First-principles data

At the r2SCAN+rVV10 level, interstitial N in Ga2SiTe [I-42d] shows a volume that one added N atom takes up of 3.6 Å³ and a change of the cell's net moment with one N atom added of 1 μB.